| formula | space group | case | theory | remark | result | observed |
|---|---|---|---|---|---|---|
| Ba2LaNbO6 | C2/m | Zr on La's site, in the growth that favours it most | r2SCAN with HSE06 band edges | further charges may be stable | formation energy (E_F = E_g/2) -1.44 eV | - |
| lanthanum titanium arsenide (LaTiAs2) | R-3m | - | MACE-MPA-0 (machine-learned potential) | - | lowest zone-center optical phonon frequency (negative if imaginary) 115.8 cm^-1 | - |
| AsLaRu2Si | I4mm | external pressure of 4 GPa | r2SCAN+SOC | - | theoretical energy gap 0.00 eV | - |
| tin sulfide (SnS) | Amm2 | - | HSE | - | theoretical energy gap 0.00 eV | SnS (Pnma): band gap 1.1 eV |